Simulation summary

Compound & Symmetry & Method & Result \\
\hline
Hf2SnN MAX phase & P63/mmc & DFT-PBEsol & coherence length without defects 1235 nm; product of λ and the phonons' mean square energy 410 meV²; London penetration depth without defects 42 nm; logarithmic mean energy of the phonons that couple 19.7 meV \\
A15 Nb3Te & - & DFT-PBEsol & coherence length without defects 159 nm; product of λ and the phonons' mean square energy 252 meV²; spread of the superconducting gap over the Fermi surface 32 %; London penetration depth without defects 54 nm; logarithmic mean energy of the phonons that couple 19.4 meV \\
hexagonal ScZn2 & P63/mmc, No. 194 & DFT-PBEsol & coherence length without defects 178 nm; product of λ and the phonons' mean square energy 171 meV²; spread of the superconducting gap over the Fermi surface 49 %; London penetration depth without defects 73 nm; logarithmic mean energy of the phonons that couple 16.8 meV \\
A15 Mo3Os & Pm-3n & DFT-PBEsol & coherence length without defects 13 nm; product of λ and the phonons' mean square energy 392 meV²; spread of the superconducting gap over the Fermi surface 28 %; London penetration depth without defects 57 nm; logarithmic mean energy of the phonons that couple 14.3 meV \\